DFT results

formula; symmetry; case; functional; remark; result
monoclinic C12H8Br2N2O2; No. 14; -; r2SCAN+rVV10; -; "field gradient Vzz (O) 24.1 ×10²¹ V/m²; field gradient's asymmetry (O) 0.55; quadrupole coupling size (O) 14.9 MHz; highest NQR line (O) 4.25 MHz; field gradient Vzz (N) -6.13 ×10²¹ V/m²; field gradient's asymmetry (N) 0.71"
cubic KSbN2; No. 227; -; LDA; -; volume 21.9 Å³ per atom
Mg0.125Zn0.875SiP2; No. 122; random substitutional alloy; HSE06; -; "computed band gap with spin-orbit coupling 2.00 eV; computed gap bowing -0.09 eV"
orthorhombic Sc4BiSe2; No. 63; -; r2SCAN; -; states at Fermi level with spin-orbit coupling 0.56 per eV per atom
rhombohedral PdAu3Be4; No. 146; -; r2SCAN; -; bulk modulus 161 GPa
La(111)–CaF2(111) interface; -; -; r2SCAN+rVV10; this method failed a lab check: a work of adhesion's change between two substrates; "work of separation 0.670 J/m²; work of adhesion (at most twice the metal's surface energy) 0.672 J/m²; contact angle 102 degrees"
tetragonal Mg2Au2Sn; No. 127; -; r2SCAN; -; "interband ε2 (0.5 eV) 157; interband ε2 (0.75 eV) 75; interband ε2 (1 eV) 38; interband ε2 (1.25 eV) 27; interband ε2 (1.5 eV) 27; interband ε2 (2 eV) 21"
TaO2(110) on a cubic LaAlO3(110) substrate; -; -; r2SCAN+rVV10; this method failed a lab check: work of separation; work of separation 2.01 J/m²
tetragonal CrNiIr2; No. 139; -; r2SCAN; -; formation energy -0.11 eV per atom
monoclinic Ba2SrGa2As4; No. 12; at 600 K; r2SCAN+rVV10; -; "median free path (heat carriers) 9.9 nm; median speed (heat carriers) 1.9 km/s; median lifetime (heat carriers) 4.8 ps"
SrLa2Zn6; P6/mmm; -; r2SCAN; -; states at the Fermi level 0.87 per eV per atom
orthorhombic Mg2NiO3; No. 71; -1% uniaxial strain along [100]; r2SCAN+rVV10; -; magnetic moment 0.00 μB per atom
tetragonal HfZr2In; No. 123; -; r2SCAN; -; "wavelength (dip in reflectance) 440 nm; reflectance (dip in reflectance) 47 %"
AsS2; P-1; holes; r2SCAN + SOC; -; "highest power factor over relaxation time (300 K) 28 ×10¹⁰ W/(m K² s); highest power factor over relaxation time (600 K) 55 ×10¹⁰ W/(m K² s); highest power factor over relaxation time (900 K) 70 ×10¹⁰ W/(m K² s)"
TlBiSnCl6; P42nm; -; r2SCAN+rVV10; -; "energy above hull 78 meV/atom; cohesive energy 2.97 eV/atom; density 4.15 g/cm³; formation energy with spin-orbit coupling -1.097 eV/atom"
rhombohedral CaAg4ZnGa2; No. 166; -; r2SCAN; -; formation energy -0.12 eV per atom
ScGe2; Cmcm; -1% biaxial strain in the (001) plane; HSE06; -; lowest optical phonon at the zone centre (negative if imaginary) 89.36 cm⁻¹
hexagonal LaZn2; No. 194; -; r2SCAN; -; "mean Bader basin volume (La) 23.6 Å³; mean Bader basin volume (Zn) 19.5 Å³"
tetragonal MgInN2; No. 122; -; r2SCAN+rVV10; -; "largest atomic moment 0.44 μB; magnetisation 0.20 T; size of the spin polarisation at Fermi level 100 %; lead of parallel spins over the best other order 16 meV per magnetic atom"
LaAgZn; Pnma; -; r2SCAN; -; states at the Fermi level 0.59 per eV per atom
monoclinic NiPt3B2; No. 6; -; r2SCAN; -; states at the Fermi level 0.26 per eV per atom
trigonal ordered Cs1.5Rb0.5NaAs; No. 156; -; r2SCAN+rVV10; -; "electron mass (in the ab plane) 0.17 m_e; electron mass (along c) 0.25 m_e"
orthorhombic YZrAg; No. 63; -; r2SCAN; -; "plasma frequency 2.98 eV; rms Fermi velocity 3.23 ×10⁵ m/s; resistivity times mean free path 19.6 ×10⁻¹⁶ Ω m²; lowest plasma frequency 2.21 eV; highest plasma frequency 3.44 eV; resistivity times mean free path along best axis 16.0 ×10⁻¹⁶ Ω m²"
orthorhombic CsUAgSe3; No. 63; neutral vacancy on the U sublattice, 36-atom cell; r2SCAN; -; "density of states within about 0.4 eV of the Fermi level 0.223 states/eV per atom; spin polarisation near the Fermi level 71.72 %; net spin moment of the cell 6 μB; largest spin moment on one atom 1.836 μB"